Re5Si (Cmmm) / SevenNet-l3i5 (machine-learned potential) (remark: doubtful: the cell is unstable against strain in DFT) / bulk modulus B: 317 GPa
Cs2Cu3PdF12 (R-3m) / HSE06 hybrid DFT / largest magnitude of the magnetisation integrated over one Cu-centred atomic sphere: 0.83 μ_B
Tl2BiPuSe4 (P2/m) / r2SCAN+rVV10 / splitting between the top valence band and the next same-spin band: 0.00 eV
TiAs2O6F2 (P-3m1) / HSE06+D3 / highest Γ-point phonon frequency of the simulation cell: 1064 cm-1
Ta6Ru5Rh (C2/m), (110) surface, 8.1 Å film / HSE06 hybrid DFT / calculated band gap: 0.00 eV
Ca6ZrS8 (Fm-3m) / r2SCAN meta-GGA / electric field gradient Vzz at Ca: 0.75 ×10²¹ V/m² / asymmetry parameter η of the Ca EFG tensor: 0.31 / Ca quadrupolar coupling magnitude: 0.736 MHz / highest NQR transition frequency for Ca: 0.156 MHz / electric field gradient Vzz at Zr: 0.00 ×10²¹ V/m²
Li3Sc(BO3)2 (P21/c) / r2SCAN shifted to the HSE06 gap / nb(589 nm): 1.67 / refractive index n for 589 nm light polarised at 20° to the c axis: 1.69 / principal refractive index at 589 nm (50° from a): 1.71
Bi8Te3 (R-3m) / r2SCAN+rVV10 / average on-site harmonic force constant for bismuth: 78 N/m / average on-site harmonic force constant for tellurium: 62 N/m
ordered PdIn0.5Ga0.5 (P4/mmm) / r2SCAN meta-GGA / formation energy: -0.57 eV atom⁻¹
Cs2Rb2BeAsP (R3m), +0.75% biaxial strain in the (0001) plane / r2SCAN meta-GGA / minimum optical phonon frequency ω_min at the Γ point (imaginary modes negative): 31.45 cm-1 / ⟨ε∞⟩: 4.343 / directionally averaged long-wavelength refractive index: 2.084
VNi4Ga3 (P4/mmm) / r2SCAN meta-GGA (remark: metallic, and in good metals electrons carry most of the heat) / K/G: 3.23 / longitudinal sound velocity vL: 5.46 km/s / S-wave velocity VS: 2.56 km/s / average sound velocity: 2.88 km/s / Debye temperature (ΘD): 375 K / κL,min: 1.1 W m⁻¹ K⁻¹
Cs2LiPuBr6 (P-3m1) / r2SCAN+U / magnetisation μ0M: 0.16 T